| Formula | Symmetry | Functional | Unit cell volume [Å³] | Number of atoms in the cell | Volume per atom [Å³] |
|---|---|---|---|---|---|
| Au1 S3 Sr1 Y1 | Cmcm | vdW-DF-cx | 533.0 | 24 | 22.21 |